DFT results

formula; space group; functional; result
ZrTiZn₂Cu₂In₂; P-4m2; r2SCAN+SOC; "cell volume 131.0 Å³; number of atoms in the cell 8"
Mg₂Sn₃O₅; I-4m2; PBEsol; "unit cell volume 326.4 Å³; number of atoms in the cell 20; volume per atom 16.32 Å³"
SnIn₂; Fm-3m; SevenNet-0 (machine-learned potential); "conventional cell volume (12 atoms) 382.8 Å³; volume per atom 31.90 Å³"
Ag₄Sn₂SeS₃Te₂; P1; r2SCAN; "cell volume 334.4 Å³; number of formula units Z 1; volume per atom 27.87 Å³"
Sc4Pt3; R-3m; r2SCAN; "unit cell volume (hexagonal axes, 21 atoms) 409.1 Å³; volume per atom 19.48 Å³"
TaRuP₂; Pmm2; r2SCAN+rVV10; "cell volume 57.87 Å³; number of formula units Z 1"
Rb₂SiCl₆; Fm-3m; PBEsol; "unit cell volume 942.1 Å³; number of atoms in the cell 36"
β-lead(II) oxide; Pbcm; rev-vdW-DF2; "unit cell volume 157.2 Å³; number of atoms in the cell 8"
CdGa4As4S; R3m; PET-OMAD-S (machine-learned potential); unit cell volume (hexagonal axes, Z = 3) 692.3 Å³
ZnAl2O4; Cmcm; rigid-ion Morse (force field); "unit-cell volume 235.6 Å³; number of atoms in the cell 28; volume per atom 8.416 Å³"
SnCdSeTe; Pmc2₁; r2SCAN+rVV10; cell volume (Z = 2) 223.3 Å³
HgMgSeTe; Pmn2₁; r2SCAN; "volume of the conventional unit cell 246.1 Å³; number of formula units Z 2; volume per atom 30.76 Å³"
Ba₂SrCaC₄O₁₂; Pm; PBEsol; "volume of the conventional unit cell 274.9 Å³; number of atoms in the cell 20"
CuGaSe₂ (copper gallium diselenide); R-3m; PBEsol; "volume of the conventional unit cell (hexagonal axes) 268.9 Å³; number of atoms in the cell 12"
La₃In₂Al₂; C2/m; r2SCAN; "unit cell volume 416.8 Å³; number of formula units Z 2"
NdAg3As; P4/nmm; r2SCAN; "cell volume 209.1 Å³; number of formula units Z 2"
CuAg₄In₃; P-6m2; PBEsol; "volume of the unit cell (Z = 1) 151.7 Å³; volume per atom 18.97 Å³"
Cd₄TeSe₂S; I-42m; r2SCAN; "unit-cell volume (16 atoms) 469.1 Å³; volume per atom 29.32 Å³"
NdCrSe₃; Pnma; r2SCAN; "conventional cell volume 440.8 Å³; number of formula units Z 4"
GeNi₃Si₄; R3; MACE-MPA-0 (machine-learned potential); "unit cell volume (hexagonal axes, 24 atoms) 309.4 Å³; volume per atom 12.89 Å³"
ErPtGe₂; Immm; r2SCAN; "unit-cell volume 607.4 Å³; number of formula units Z 8"
NiSi₂P₃; Imm2; r2SCAN; "unit cell volume (12 atoms) 205.0 Å³; volume per atom 17.08 Å³"
Ti₄MoNi; P4/mmm; vdW-DF3-opt2; volume of the conventional unit cell (6 atoms) 90.43 Å³
Ge4AsP3; I4mm; PBEsol; "unit-cell volume 288.8 Å³; number of formula units Z 2; volume per atom 18.05 Å³"